Computed values

## CaGe2Br6 (C2/m)
r²SCAN+rVV10 results
number of 4s electrons per germanium atom in filled states: 2.0
DOS-weighted average of E − E_VBM over occupied Ge 4s states: -6.03 eV
number of 4p electrons per germanium atom in filled states: 1.6
number of 4p electrons per bromine atom in filled states: 5.4
DOS-weighted average of E − E_VBM over occupied Br 4p states: -2.21 eV

## Si4C4F (P-3m1)
r²SCAN+rVV10 results
net spin moment: 0.00 μ_B/atom

## Tl3AsS3 (P213), temperature: 300
Boltzmann equation in r²SCAN+rVV10 results
isotropic average of the lattice thermal conductivity tensor at 300 K (Boltzmann transport, r2SCAN meta-GGA): 0.40 W/m·K
lowest principal lattice thermal conductivity at 300 K from the phonon Boltzmann equation with r2SCAN force constants: 0.40 W/m·K
ratio of κ_L in the most conductive direction to that in the least conductive at 300 K (Boltzmann transport, r²SCAN): 1.00
average frequency-normalised phonon broadening at 300 K from r2SCAN including dispersion interactions: 6.1 %
proportion of κ_lat due to interband phonon tunnelling at 300 K (r2SCAN with vdW interactions): 43 %

## Cs3AlAs2 (P2_1/c), (10-1) surface, Cs termination above Cs and 2 Cs, from the bulk band edges
HSE06 hybrid DFT results
surface ionization potential: 2.12 eV

## Rb2ZrF6 (P-3m1), (01-11) surface, ending in 2 F over F, from the bulk band edges
HSE06 hybrid DFT results
surface ionization potential: 10.44 eV

## C20H26N10O14 (P-1)
r²SCAN+rVV10 results
distance to the convex hull: 465 meV atom⁻¹
E_coh: 4.53 eV per atom
calculated density: 1.73 g/cm³

## CdZn2S3 (Cc), S vacancy, Wyckoff position 4a (0.14, 0.26, 0.87)
DD-RSH-CAM results
remark: further charges may be stable
ε(2+/0) − E_v: 1.94 eV
E_c − ε(2+/0): 1.53 eV

## Pb2Be2SSe3 (P3m1)
PET-OMAD-S (machine-learned potential) results
remark: without LO-TO splitting
top zone-centre optical mode: 472 cm⁻¹

## LaScAs (P4/nmm)
r²SCAN+rVV10 results
Drude plasma frequency: 2.21 eV
root-mean-square Fermi velocity: 3.24 ×10⁵ m/s
product of resistivity and mean free path: 36.2 ×10⁻¹⁶ Ω m²
minimum plasma frequency: 1.96 eV
highest plasma frequency ω_p in any direction: 2.32 eV
figure of merit ρλ along the optimal transport axis: 33.2 ×10⁻¹⁶ Ω m²

## BeZn3S4 (P-43m), uniaxially strained by -0.8% along [001]
GGA-PBEsol results
static relative permittivity: 8.6

## La2NiBi (Pnma), neutral Bi vacancy, Bi-rich
r²SCAN+rVV10 results
defect formation energy: 3.67 eV

## Ag2TeS3 (Cc)
r²SCAN with spin–orbit coupling results
intrinsic conductivity per unit relaxation time (σ/τ) along the best-conducting principal axis at T = 900 K: 0.0010 ×10¹⁸ per Ω m s
second-largest principal value of intrinsic σ/τ at 900 K: 0.00093 ×10¹⁸ per Ω m s
undoped σ/τ along the least conducting axis at 900 K: 0.00078 ×10¹⁸ per Ω m s

## Ba2ZrTiS6 (R-3m), free holes
r²SCAN with spin–orbit coupling results
remark: The undoped crystal's own electrons and holes change the coefficient by 10 μV/K or more up to 10¹⁸ per cm³ at 300 K, up to 10¹⁹ at 600 K and up to 10²⁰ at 900 K, and the second set's often at heavier doping and lower temperature too. Those values, of which some even have their sign reversed, hang on the gap, and on giving electrons and holes the same relaxation time. r2SCAN usually makes a gap too narrow. HSE06 gives these bands a gap of 0.64 eV
Seebeck coefficient (1e+18 cm⁻³ doping, 300 K): 285 μV/K
Seebeck coefficient (1e+19 cm⁻³ doping, 300 K): 266 μV/K
Seebeck coefficient (1e+20 cm⁻³ doping, 300 K): 115 μV/K
Seebeck coefficient (1e+21 cm⁻³ doping, 300 K): 78 μV/K

## La3AgGeS7 (P6_3)
r2SCAN meta-GGA results
DOS-weighted average of E − E_VBM over occupied Ge 4s states: -9.90 eV
number of 4p electrons per germanium atom in filled states: 2.2
number of 3p electrons per sulfur atom in filled states: 4.7
DOS-weighted average of E − E_VBM over occupied S 3p states: -2.08 eV

## BiZrIrO6 (P-31c)
r2SCAN meta-GGA results
K/μ: 2.49
longitudinal acoustic velocity: 5.16 km/s
speed of sound (transverse waves): 2.64 km/s
Debye sound velocity v_D: 2.96 km/s
Debye temperature θ_D: 370 K
minimal lattice thermal conductivity (k_min): 1.0 W/m·K

## Ga2Al3PBi4 (R3m), at the lattice parameters of Ga2Al3PSb4
r2SCAN meta-GGA results
softest optical mode frequency at q = 0 (negative if unstable): 23.69 cm⁻¹

## YScPd2Ga2 (P-3m1)
WC results
electronic density of states near the Fermi level (within about 0.2 eV): 0.590 states/eV per atom

## LaZrO2N (Pnma)
r2SCAN meta-GGA results
rms displacement u_rms of O along [100] at T = 298 K: 0.081 Å
root-mean-square displacement of oxygen atoms along b at 298 K: 0.101 Å
O c-axis RMS displacement at 298 K: 0.083 Å
rms displacement u_rms of N along [100] at T = 298 K: 0.106 Å
root-mean-square displacement of nitrogen atoms along b at 298 K: 0.060 Å
N c-axis RMS displacement at 298 K: 0.094 Å

## RbAsBrF3 (P-1)
r²SCAN shifted to the HSE06 gap results
refractive index extrapolated to infinite wavelength: 1.70
high-frequency dielectric constant: 2.87
optical constant n at 589 nm: 1.73
static electronic birefringence: 0.161
birefringence Δn at 589 nm: 0.186
V_d: 27

## Y6FeSb2 (P-62m)
r2SCAN meta-GGA results
net spin moment: 0.06 μ_B/atom

## Sr2Cu0.25Pd0.75O3 (Immm), random-alloy phase
r2SCAN meta-GGA results
volume: 14.9 Å^3/atom

## CrB-type ZrNi
r2SCAN meta-GGA results
Zr 4d projected DOS at the Fermi level (states/eV per Zr atom): 0.56
Ni 3d projected DOS at the Fermi level (states/eV per Ni atom): 0.20

## LaRuPd2Ga4 (R-3m)
r2SCAN meta-GGA results
Drude plasma frequency: 4.25 eV
root-mean-square Fermi velocity: 5.43 ×10⁵ m/s
product of resistivity and mean free path: 15.9 ×10⁻¹⁶ Ω m²
minimum plasma frequency: 2.33 eV
highest plasma frequency ω_p in any direction: 4.93 eV
figure of merit ρλ along the optimal transport axis: 11.9 ×10⁻¹⁶ Ω m²

## film of CuAl2-type FeSn2(110) on α-Ti3AlC2(0001)
r²SCAN+rVV10 results
work per unit area to separate the interface into two free surfaces: 3.38 J/m²
shortest film–substrate distance: 2.70 Å
Φ(film) − Φ(substrate): -0.325 eV